First-principles data

With SevenNet-0 (machine-learned potential), we obtain for trigonal AgCuSn₂ (P3̄m1) a frequency of the lowest Γ-point optical mode (negative values denote imaginary frequencies) of 73.49 cm^-1.
With PET-OMat-S (machine-learned potential), we obtain for hexagonal NbSiC₂ (P6₃mc) a frequency of the lowest Γ-point optical mode (negative values denote imaginary frequencies) of 65.15 cm^-1.